Computed values

scheelite-type NaDyW2O8 (I-4) | r2SCAN (remark: 4f levels left out) | theoretical least direct gap 4.33 eV
GaTiSbO6 (P4_2nm) | HSE06 | theoretical least direct gap 3.43 eV | theoretical band gap with spin-orbit coupling 3.43 eV | theoretical least direct gap with spin-orbit coupling 3.43 eV